{"formula": "HfScLuC2", "sg": "Imm2, #44", "xc": "rev-vdW-DF2", "unit-cell volume [Å³]": 157.4, "number of atoms in the cell": 10}
{"formula": "SnSi2GeO8", "sg": "P-1, #2", "xc": "rigid-ion Morse (force field)", "unit-cell volume [Å³]": 113.4, "number of atoms in the cell": 12, "volume per atom [Å³]": 9.454}
{"formula": "Al8Ti3Y", "sg": "R3m, #160", "xc": "r²SCAN", "unit-cell volume (hexagonal axes) [Å³]": 610.5, "number of formula units Z": 3}
{"formula": "CuSrAs", "sg": "P6_3/mmc, #194", "xc": "PET-OMAD-S (machine-learned potential)", "unit-cell volume [Å³]": 130.2, "number of atoms in the cell": 6}
{"formula": "Al6Co8NaSb2", "sg": "P4/mmm, #123", "xc": "r²SCAN", "unit-cell volume (17 atoms) [Å³]": 238.0}
{"formula": "Pt8Sr8Te8SO47", "sg": "P1, #1", "xc": "r²SCANh", "unit-cell volume [Å³]": 1027, "number of formula units Z": 1, "volume per atom [Å³]": 14.26}
{"formula": "SnSi7", "sg": "P-43m", "xc": "GFN1-xTB (tight binding)", "unit-cell volume [Å³]": 183.7, "number of formula units Z": 1, "volume per atom [Å³]": 22.96}
{"formula": "AuAgPd2", "sg": "Fm-3m, #225", "xc": "GGA-PBE", "unit-cell volume [Å³]": 267.3, "number of atoms in the cell": 16, "volume per atom [Å³]": 16.71}